Calculated properties

compound  space group  system  functional  remark  result
AgAl3As2Te2  P-4m2  -  r2SCAN, of the electrons alone, at long wavelengths  -  birefringence 0.069; refractive index 2.829
Sc2H4S  R-3m, no. 166  -  DFT (r2SCAN)  -  mean Bader charge (Sc) 1.81 e; mean Bader charge (H) -0.59 e; mean Bader charge (S) -1.25 e
HfTi4Ni  P4/mmm, no. 123  -  DFT (r2SCAN)  -  states at the Fermi level per eV per atom of its element (Hf 5d) 1.14; states at the Fermi level per eV per atom of its element (Ti 3d) 0.92; states at the Fermi level per eV per atom of its element (Ni 3d) 0.50
LiC4PN4F2  Pbcm, no. 57  -  DFT (r2SCAN)  -  field gradient Vzz (F) 17.8 ×10²¹ V/m²; field gradient's asymmetry (F) 0.12
HgScBr3  R-3  -  r2SCAN+rVV10  -  electron mass (in the ab plane) 2.5 m_e; electron mass (along c) 12 m_e
PaPuSe4  P4/mmm, no. 123  -  r2SCAN+rVV10  -  states at Fermi level with spin-orbit coupling 0.36 per eV per atom
CaIn2Se4  I422  -  r2SCAN+rVV10  -  distance to the next valence band 0.11 eV
Ca3As2P  P-62m  holes  HSE06 + spin-orbit coupling  -  Seebeck coefficient at 900 K (doping 1e+18 per cm³) -204 μV/K; Seebeck coefficient at 900 K (doping 1e+19 per cm³) 19 μV/K; Seebeck coefficient at 900 K (doping 1e+20 per cm³) 197 μV/K; Seebeck coefficient at 900 K (doping 1e+21 per cm³) 76 μV/K
Sr4CaTe5  I4/mmm  at 300 K  r2SCAN+rVV10  -  median free path (heat carriers) 29 nm; median speed (heat carriers) 1.8 km/s; median lifetime (heat carriers) 14 ps
rutile TiO2  -  migration of the Cu interstitial, singly positive  CCSD(T) embedded in RPA+  this method missed its lab check  migration barrier (along [0 0 1]) 0.18 eV
Mg2W3O8  P63mc  -  DFT (PBEsol)  doubtful: the cells may differ in a second way, such as a distortion that only some of them made, so their differences needn't come from the stated change; without LO-TO splitting  top optical phonon 839 cm-1
elpasolite Rb2NaGdF6  -  -  DFT (r2SCAN)  -  shear modulus 21.3 GPa; Young's modulus 54.2 GPa; Poisson ratio 0.27; density 4.37 g/cm³; hydrostatic bulk modulus 39.9 GPa; universal anisotropy index 0.44
La2ZrFe9  R-3m, no. 166  -  r2SCAN + spin-orbit coupling  -  orbital moments (spins along c, La) -0.015 μB
Ca3MnN3  P63/m, no. 176  -  DFT (r2SCAN)  -  mean electron mass 2.30 m_e
La(111) on top of Mg-ended cubic perovskite-structured KMgF3(001)  -  -  r2SCAN+rVV10  this method failed its lab check  work of separation 0.74 J/m²; work of adhesion (at most twice the metal's surface energy) 0.74 J/m²; contact angle 97 degrees
Bi3AlSb2O11  Pc, no. 7  -  DFT (r2SCAN)  -  mean Bader basin volume (Bi) 17.6 Å³; mean Bader basin volume (Al) 3.3 Å³; mean Bader basin volume (Sb) 8.9 Å³; mean Bader basin volume (O) 12.6 Å³
In(101) on top of MgCl2(0001)  -  -  r2SCAN+rVV10  -  shortest distance across 3.69 Å; interface dipole 0.317 eV
K3Na2PuO6  C2/m, no. 12  -  DFT (r2SCAN)  -  effective density of valence states at 300 K 4e+20 per cm³; distance to the next valence band of its spin 0.00 eV; distance to the valence top of the other spin 0.07 eV
MgCu4In  F-43m, no. 216  -  r2SCAN with the coupling to phonons  -  Sommerfeld coefficient γ in r2SCAN, with any correction for spin-orbit coupling 8.47 mJ/(mol K²)
Ti2TaGe6  C222, no. 21  -  DFT (r2SCAN)  -  field gradient Vzz (Ti) 0.78 ×10²¹ V/m²; field gradient's asymmetry (Ti) 0.57; quadrupole coupling size (Ti) 4.65 MHz; highest NQR line (Ti) 0.961 MHz; field gradient Vzz (Ta) -3.51 ×10²¹ V/m²; field gradient's asymmetry (Ta) 0.28
SrV4O8  C2/m, no. 12  -  r2SCAN+U  the magnetic order is undecided  net moment 0.46 μB/atom
C8H8Ag2N6O7S  Cc  -  r2SCAN+rVV10  -  hole density of states mass 18 m_e; effective density of valence states at 300 K 1.9e+21 per cm³; distance to the next valence band 0.00 eV
ThCr2Si2-type BaPd2As2  I4/mmm  -  DFT (r2SCAN)  -  states at the Fermi level 0.43 per eV per atom
GeSb2Te4  R3m, no. 160  at 300 K  r2SCAN+rVV10  -  frequency below which heat is carried (50%) 36 cm-1; frequency below which heat is carried (90%) 87 cm-1
Sr4N2Cl5  Immm, no. 71  -  vdW-DF3-opt2  -  density 3.47 g/cm³; energy above competing phases 35 meV/atom
PbHgF6  R-3  -  DFT (r2SCAN)  -  electron density of states mass 0.52 m_e; effective density of conduction states at 300 K 9.4e+18 per cm³; distance to the next conduction band 4.32 eV; hole mass 2.3 m_e; hole density of states mass 11 m_e; effective density of valence states at 300 K 9.3e+20 per cm³
CaY4Pd15  P4/mmm, no. 123  -  DFT (r2SCAN)  -  energy of formation -0.81 eV/atom
Fe4Pt5Au  P4/mmm, no. 123  -  DFT (r2SCAN)  -  bulk modulus 210 GPa
ZnTe(100) on top of KF(100)  -  -  r2SCAN+rVV10  -  work of separation 0.385 J/m²; shortest distance across 2.02 Å; interface dipole 2.81 eV
KLiCdSe2  I-4m2, no. 119  -  DFT (r2SCAN)  -  energy of formation -1.20 eV/atom
Pd6Si  Cmcm, no. 63  (1 1 1) slab  DFT (r2SCAN)  -  work function 4.88 eV
V5Cr3  P4/mmm, no. 123  (1 1 0) slab, 10.2 Å film  HSE12s  -  calculated band gap 0.00 eV